DFT results

- Y3Pd7Au2 [R-3m]: r2SCAN ħω_p (intraband, unscreened) 2.92 eV, smallest eigenvalue of the unscreened plasma frequency tensor 2.71 eV, lowest bulk plasmon energy 8.33 eV, negative of the ratio of the real to the imaginary part of the permittivity at 633 nm 0.22, fraction of incident sunlight absorbed by an opaque specimen 38 %, visible light transmission (VLT) through a 10 nm film 24 %
- MgNi$_6$Al$_8$ [R-3]: r2SCAN ħω_p (intraband, unscreened) 4.93 eV, smallest eigenvalue of the unscreened plasma frequency tensor 4.36 eV, lowest bulk plasmon energy 16.80 eV, fraction of incident sunlight absorbed by an opaque specimen 45 %, visible light transmission (VLT) through a 10 nm film 36 %, width of the hyperbolic region 0.00 eV
- La2Bi2OS4F [P-4m2]: r2SCAN ħω_p (intraband, unscreened) 4.42 eV, smallest eigenvalue of the unscreened plasma frequency tensor 0.13 eV, lowest bulk plasmon energy 1.83 eV, optical transparency window width ΔE above the plasmon 0.00 eV, fraction of incident sunlight absorbed by an opaque specimen 53 %, visible light transmission (VLT) through a 10 nm film 65 %
- La$_2$Mg$_4$PtAu [Amm2]: r2SCAN ħω_p (intraband, unscreened) 3.25 eV, smallest eigenvalue of the unscreened plasma frequency tensor 2.71 eV, lowest bulk plasmon energy 11.12 eV, negative of the ratio of the real to the imaginary part of the permittivity at 633 nm 0.32, fraction of incident sunlight absorbed by an opaque specimen 39 %, visible light transmission (VLT) through a 10 nm film 24 %
- YAuZn$_2$Al [Imm2]: r2SCAN ħω_p (intraband, unscreened) 6.02 eV, smallest eigenvalue of the unscreened plasma frequency tensor 5.62 eV, lowest bulk plasmon energy 13.15 eV, negative of the ratio of the real to the imaginary part of the permittivity at 633 nm 0.56, fraction of incident sunlight absorbed by an opaque specimen 35 %, visible light transmission (VLT) through a 10 nm film 34 %
- Sc6HfS8 [Fm-3m]: r2SCAN ħω_p (intraband, unscreened) 4.57 eV, lowest bulk plasmon energy 2.44 eV, optical transparency window width ΔE above the plasmon 0.59 eV, negative of the ratio of the real to the imaginary part of the permittivity at 633 nm 1.6, fraction of incident sunlight absorbed by an opaque specimen 39 %, visible light transmission (VLT) through a 10 nm film 83 %
- Li$_5$Pt$_2$Si [P-4m2]: r2SCAN ħω_p (intraband, unscreened) 4.76 eV, smallest eigenvalue of the unscreened plasma frequency tensor 3.67 eV, lowest bulk plasmon energy 12.61 eV, negative of the ratio of the real to the imaginary part of the permittivity at 633 nm 1.1, fraction of incident sunlight absorbed by an opaque specimen 32 %, visible light transmission (VLT) through a 10 nm film 40 %
- Mg$_{12}$InSn$_3$ [P4/mmm]: r2SCAN ħω_p (intraband, unscreened) 6.41 eV, smallest eigenvalue of the unscreened plasma frequency tensor 6.11 eV, lowest bulk plasmon energy 12.17 eV, negative of the ratio of the real to the imaginary part of the permittivity at 633 nm 0.49, fraction of incident sunlight absorbed by an opaque specimen 26 %, visible light transmission (VLT) through a 10 nm film 12 %
- La$_4$P$_3$Te [P6$_3$/mmc]: r2SCAN+rVV10 ħω_p (intraband, unscreened) 2.46 eV, smallest eigenvalue of the unscreened plasma frequency tensor 0.81 eV, lowest bulk plasmon energy 1.07 eV, interband threshold energy E$_{ib}$ 0.39 eV, optical transparency window width ΔE above the plasmon 0.00 eV, fraction of incident sunlight absorbed by an opaque specimen 66 %
- YAgAu$_2$Al$_2$ [P-3m1]: r2SCAN ħω_p (intraband, unscreened) 5.77 eV, smallest eigenvalue of the unscreened plasma frequency tensor 4.72 eV, lowest bulk plasmon energy 12.66 eV, negative of the ratio of the real to the imaginary part of the permittivity at 633 nm 0.77, fraction of incident sunlight absorbed by an opaque specimen 33 %, visible light transmission (VLT) through a 10 nm film 37 %
- MoNi$_2$Au [P4/mmm]: r2SCAN ħω_p (intraband, unscreened) 5.95 eV, smallest eigenvalue of the unscreened plasma frequency tensor 5.28 eV, lowest bulk plasmon energy 11.06 eV, negative of the ratio of the real to the imaginary part of the permittivity at 633 nm 0.08, fraction of incident sunlight absorbed by an opaque specimen 33 %, visible light transmission (VLT) through a 10 nm film 15 %
- CrRh$_2$Zn [Fm-3m]: r2SCAN ħω_p (intraband, unscreened) 2.54 eV, negative of the ratio of the real to the imaginary part of the permittivity at 633 nm 0.06, fraction of incident sunlight absorbed by an opaque specimen 38 %, visible light transmission (VLT) through a 10 nm film 14 %, mean imaginary dielectric constant ε₂ due to interband transitions at wavelengths of 800 to 2500 nm 50